Simulation summary

Crystal & Symmetry & Functional & Result \\
\hline
Sc$_{3}$AsP$_{2}$ & #62 & DFT-r2SCAN & average Bader volume per Sc atom 10.7 Å^3; average Bader volume per As atom 28.7 Å^3; average Bader volume per P atom 27.7 Å^3 \\
Y5Os4Si14 & P21/c & DFT-r2SCAN & average Bader volume per Y atom 14.7 Å^3; average Bader volume per Os atom 22.0 Å^3; average Bader volume per Si atom 17.3 Å^3 \\
ZnNi$_{4}$O$_{5}$ & #71 & r2SCAN+U & average Bader volume per Zn atom 8.2 Å^3; average Bader volume per Ni atom 8.4 Å^3; average Bader volume per O atom 10.2 Å^3 \\
Y$_{5}$Pd$_{2}$Al$_{4}$ & #55 & DFT-r2SCAN & average Bader volume per Y atom 16.8 Å^3; average Bader volume per Pd atom 27.0 Å^3; average Bader volume per Al atom 27.4 Å^3 \\
BaP10 & Cmc21 & DFT-r2SCAN & average Bader volume per Ba atom 28.8 Å^3; average Bader volume per P atom 22.4 Å^3 \\
Ac2SF4 & R-3m & DFT-r2SCAN & average Bader volume per Ac atom 21.1 Å^3; average Bader volume per S atom 31.0 Å^3; average Bader volume per F atom 12.9 Å^3 \\
AgCuSbS$_{4}$ & #74 & DFT-r2SCAN & average Bader volume per Ag atom 21.0 Å^3; average Bader volume per Cu atom 11.8 Å^3; average Bader volume per Sb atom 15.8 Å^3; average Bader volume per S atom 24.1 Å^3 \\
Cs$_{8}$Au$_{2}$S$_{3}$ & #65 & r2SCAN+rVV10 & average Bader volume per Cs atom 39.2 Å^3; average Bader volume per Au atom 48.5 Å^3; average Bader volume per S atom 39.9 Å^3 \\
NpO2Br2 & I4/mmm & r2SCAN+rVV10 & average Bader volume per Np atom 15.3 Å^3; average Bader volume per O atom 15.9 Å^3; average Bader volume per Br atom 39.0 Å^3 \\
Rb$_{2}$TcBr$_{2}$Cl$_{4}$ & #139 & r2SCAN+rVV10 & average Bader volume per Rb atom 27.1 Å^3; average Bader volume per Tc atom 12.7 Å^3; average Bader volume per Br atom 34.2 Å^3; average Bader volume per Cl atom 29.8 Å^3 \\
Ni$_{5}$Zn$_{2}$ & #66 & DFT-r2SCAN & average Bader volume per Ni atom 11.5 Å^3; average Bader volume per Zn atom 11.8 Å^3 \\
Sc$_{3}$ZrC$_{2}$Te$_{2}$ & #156 & DFT-r2SCAN & average Bader volume per Sc atom 10.6 Å^3; average Bader volume per Zr atom 13.6 Å^3; average Bader volume per C atom 19.0 Å^3; average Bader volume per Te atom 31.4 Å^3 \\
Bi$_{6}$NbO$_{12}$ & #148 & DFT-r2SCAN & average Bader volume per Bi atom 18.4 Å^3; average Bader volume per Nb atom 9.1 Å^3; average Bader volume per O atom 14.3 Å^3 \\
BaBi$_{6}$O$_{4}$(AsO$_{4}$)$_{4}$ & #2 & DFT-r2SCAN & average Bader volume per Ba atom 22.5 Å^3; average Bader volume per Bi atom 18.7 Å^3; average Bader volume per As atom 7.8 Å^3; average Bader volume per O atom 15.0 Å^3 \\
SnTe$_{2}$ & #139 & r2SCAN+rVV10 & average Bader volume per Sn atom 25.0 Å^3; average Bader volume per Te atom 34.6 Å^3 \\
Y$_{3}$InS & #63 & r2SCAN+rVV10 & average Bader volume per Y atom 20.1 Å^3; average Bader volume per In atom 43.8 Å^3; average Bader volume per S atom 27.0 Å^3 \\
Ba$_{6}$RhAu$_{2}$S & #146 & DFT-r2SCAN & average Bader volume per Ba atom 37.2 Å^3; average Bader volume per Rh atom 44.9 Å^3; average Bader volume per Au atom 52.8 Å^3; average Bader volume per S atom 38.6 Å^3 \\
NaCaDyF$_{6}$ & #143 & DFT-r2SCAN & average Bader volume per Na atom 8.4 Å^3; average Bader volume per Ca atom 10.9 Å^3; average Bader volume per Dy atom 12.2 Å^3; average Bader volume per F atom 12.8 Å^3 \\
La$_{11}$Co$_{4}$In$_{9}$ & #10 & DFT-r2SCAN & average Bader volume per La atom 25.1 Å^3; average Bader volume per Co atom 21.8 Å^3; average Bader volume per In atom 33.0 Å^3 \\
Ba$_{4}$SrHf$_{5}$O$_{15}$ & #166 & DFT-r2SCAN & average Bader volume per Ba atom 22.1 Å^3; average Bader volume per Sr atom 17.5 Å^3; average Bader volume per Hf atom 9.7 Å^3; average Bader volume per O atom 13.8 Å^3 \\
monoclinic RbYW$_{2}$O$_{8}$ & - & DFT-r2SCAN & average Bader volume per Rb atom 22.4 Å^3; average Bader volume per Y atom 12.3 Å^3; average Bader volume per W atom 9.1 Å^3; average Bader volume per O atom 13.4 Å^3 \\
NiPdAs & #62 & DFT-r2SCAN & average Bader volume per Ni atom 10.6 Å^3; average Bader volume per Pd atom 16.0 Å^3; average Bader volume per As atom 15.8 Å^3 \\
La$_{6}$Co$_{3}$Te & #11 & DFT-r2SCAN & average Bader volume per La atom 27.2 Å^3; average Bader volume per Co atom 26.3 Å^3; average Bader volume per Te atom 42.7 Å^3 \\
CsCdPdF$_{6}$ & #74 & DFT-r2SCAN & average Bader volume per Cs atom 40.0 Å^3; average Bader volume per Cd atom 14.8 Å^3; average Bader volume per Pd atom 12.0 Å^3; average Bader volume per F atom 15.6 Å^3 \\
Ba$_{4}$AcIr$_{3}$O$_{12}$ & #12 & DFT-r2SCAN & average Bader volume per Ba atom 23.9 Å^3; average Bader volume per Ac atom 20.9 Å^3; average Bader volume per Ir atom 11.5 Å^3; average Bader volume per O atom 13.6 Å^3 \\
ZrCoNi & #74 & DFT-r2SCAN & average Bader volume per Zr atom 13.8 Å^3; average Bader volume per Co atom 13.8 Å^3; average Bader volume per Ni atom 13.9 Å^3 \\
Ca$_{3}$Zn$_{4}$Ga$_{2}$ & #12 & DFT-r2SCAN & average Bader volume per Ca atom 14.2 Å^3; average Bader volume per Zn atom 23.5 Å^3; average Bader volume per Ga atom 26.9 Å^3 \\
C$_{5}$H$_{2}$Br$_{2}$S$_{3}$ & #14 & r2SCAN+rVV10 & average Bader volume per C atom 9.7 Å^3; average Bader volume per H atom 6.5 Å^3; average Bader volume per S atom 26.0 Å^3; average Bader volume per Br atom 33.9 Å^3 \\